DFT results

[HSE06] SbPO4 (space group P21/m): calculated band gap = 5.46 eV
[PBEsol] Li2KAsI6 (space group R-3) (remark: doubtful): hole effective mass (harmonic mean over directions) = 0.986 m_0
[SevenNet-l3i5 (machine-learned potential)] V4NiPd (space group Cmmm), +1.5% biaxial strain in the (001) plane: min. optical phonon freq. at Γ (imag. as negative) = 31.91 1/cm
[HSE06] CdTl4P4S (space group R3m), at 1.5 GPa: calculated band gap = 0.00 eV
[r2SCAN] La2Pd4GaSn3 (space group P-4m2): electric field gradient (EFG) Vzz at lanthanum nuclei = 3.08 ×10²¹ V/m², EFG asymmetry (La) = 0.20, magnitude of e²qQ/h at the La site = 15.3 MHz, frequency of the uppermost La NQR line = 3.27 MHz, electric field gradient (EFG) Vzz at gallium nuclei = -3.76 ×10²¹ V/m², EFG asymmetry (Ga) = 0.00
[r²SCAN+rVV10 and r²SCAN] Ba2ZnTe2F2 (space group P-4m2): electron Fröhlich coupling constant = 1.43, binding energy of the electron polaron = 38 meV, m*_pol (electron) = 0.38 m_0, Fröhlich coupling constant α for holes = 3.16, binding energy E_pol of a hole polaron = 88 meV, h⁺ polaron eff. mass = 4.2 m_0
[r2SCAN] ScAl2CON (space group R-3m): in-plane (ab) hole effective mass = 0.39 m_0
[BEEF-vdW] CaSc4Se5 (space group C2/m): near-Fermi-level density of states (DOS, window half-width ≈ 0.4 eV) = 0.521 states/eV per atom
[PET-MAD-S 1.6 (machine-learned potential)] Ga3PAsSb (space group P3m1): volume = 23.9 A^3/atom
[r2SCAN] RbZn2(BO3)Br2 (space group R32), at 300 K: constant-volume volumetric heat capacity ρc_v = 1.38 MJ/(m³ K)
[HSE06 + spin-orbit coupling] tungsten(IV) sulfide (space group P-6m2), electrons: Seebeck coefficient at 600 K and a carrier concentration of 1e+18 cm⁻³ = -692 μV K⁻¹, Seebeck coefficient at 600 K and a carrier concentration of 1e+19 cm⁻³ = -494 μV K⁻¹, Seebeck coefficient at 600 K and a carrier concentration of 1e+20 cm⁻³ = -301 μV K⁻¹, Seebeck coefficient at 600 K and a carrier concentration of 1e+21 cm⁻³ = -128 μV K⁻¹
[PBEsol] TiTaPtAl3(010) (space group Amm2), 11.6 Å film: near-Fermi-level density of states (DOS, window half-width ≈ 0.2 eV) = 0.631 states/eV per atom
[r2SCAN] RbNd2CuS4 (space group Cmcm), at 300 K: force from third-order IFCs as % of that from second-order IFCs at classical thermal displacements = 21, four-phonon percentage of the total scattering rate of heat-carrying phonons = 14, coherence contribution to lattice thermal conductivity in percent = 7
[r2SCAN] molybdenum triboride(10-11) (space group R-3m), terminated by 2 B over Mo, 2 B and Mo: isotropic surface stress f (tensile positive) = 1.4 N/m
[r²SCAN+rVV10 shifted to the HSE06 gap] C12H8O3 (space group P-1): static index of refraction (electronic only) = 1.88, optical dielectric constant = 3.55, refractive index at 589 nm = 1.97, optical birefringence (λ → ∞) = 0.613, Δn at 589 nm = 0.745, reciprocal dispersive power = 12
[r²SCAN+rVV10 with HSE06 band edges] Sr2GaSiP (space group P21/m), substitutional La on the Sr site, site 2e at 0.23 0.25 0.96, in the growth that favours it most (remark: further charges may be stable): E_form at the VBM (q = +1) = 0.28 eV, E_form at the VBM (q = 0) = 0.71 eV
[r²SCAN with the coupling to phonons] ScTiAl6 (space group Fm-3m), spin-orbit: if heavy: Sommerfeld constant from r2SCAN with any spin-orbit coupling correction included = 7.95 mJ/(mol K²)
[r²SCAN+rVV10] Ag3Sn2GeTe6 (space group C2/m): nearest-neighbour bond length d(Ag–Te) = 2.94 Å, nearest-neighbour bond length d(Ge–Te) = 2.95 Å, nearest-neighbour bond length d(Sn–Te) = 2.99 Å
[r²SCAN + spin-orbit coupling] C16H13Cl2N3S (space group C2/c): spin splitting ΔEVB = 0.00 meV, valence-band linear Rashba/Dresselhaus spin-splitting coefficient = 0.00 eV Å, conduction band spin-splitting energy = 0.00 meV, conduction-band spin-splitting coefficient α = 0.00 eV Å
[r2SCAN] YAu2(SO4)4 (space group C2/m): vibrational contribution to the free energy at 50 K = 92 meV/atom, vibrational contribution to the free energy at 100 K = 90 meV/atom, vibrational contribution to the free energy at 200 K = 81 meV/atom, vibrational contribution to the free energy at 298 K = 65 meV/atom, vibrational contribution to the free energy at 600 K = -14 meV/atom, vibrational contribution to the free energy at 1000 K = -170 meV/atom
[r2SCAN] Rh7Te (space group Fm-3m): Im ε_inter at ħω = 3 eV = 16, Im ε_inter at ħω = 5 eV = 7.9
[PBEsol on HSE06 bands + spin-orbit coupling] ordered Sc0.5In0.5N (space group P-4m2): isotropic average of the electron mobility at T = 300 K = 682.4 cm2/V·s, in-plane (basal) electron mobility at 300 K = 744.2 cm2/V·s, electron mobility μe in the c direction at 300 K = 558.7 cm2/V·s, electron mobility μe in the loading direction at T = 300 K = 558.7 cm2/V·s, average μe perpendicular to the stress direction at T = 300 K = 744.2 cm2/V·s, hole mobility μh at 300 K (averaged over directions) = 44.85 cm2/V·s
[r2SCAN] La4Au2N (space group I4/mmm): ratio of absorption cross-section to particle volume for a small sphere suspended in water at wavelengths of 400 to 700 nm = 27 μm²/μm³, ratio of absorption cross-section to particle volume for a small sphere suspended in water at wavelengths of 700 to 1350 nm = 7.8 μm²/μm³
[r2SCAN] AgSb(PO4)2 (space group P-3): B/G = 1.47, speed of sound (longitudinal) = 4.07 km s⁻¹, transverse speed of sound = 2.43 km s⁻¹, mean acoustic wave velocity = 2.69 km s⁻¹, θD = 344 K, minimum lattice thermal conductivity κ_min = 0.92 W/(m K)
[PET-OMat-S+D3(BJ) (machine-learned potential)] calcium diiodide (space group R-3m), sheet, 4 layers: energy of cleavage = 0.19 J/m^2
[optB86b-vdW] cotunnite-type strontium dihydride (space group Pnma): calculated band gap = 3.18 eV
[r²SCAN+rVV10] orthorhombic IrSi(011)/tetragonal AgYTe2(101) stack (remark: this method failed a lab check: work of separation): work of interfacial separation = 1.18 J/m^2
[r2SCAN] defect chalcopyrite HgGa2S4 (space group I-4), at 600 K: lattice thermal conductivity along the a axis = 1.1 W/(m K), b-direction phonon thermal conductivity kph = 1.1 W/(m K), κph ∥ c = 1.1 W/(m K)
[r²SCAN+rVV10] α-cesium fluorosulfinate: bulk modulus B0 = 20 GPa
[r2SCAN] Ga5AlP4Sb2 (space group Pmm2), -0.75% biaxial strain in the (001) plane: min. optical phonon freq. at Γ (imag. as negative) = 52.38 1/cm
[r2SCAN] HfTi2Ni2 (space group P4/mbm): Im ε_inter at ħω = 3 eV = 19, Im ε_inter at ħω = 5 eV = 8.3
[HSE06+D3(BJ)] Tl3InH4S4 (space group P1): calculated band gap = 1.59 eV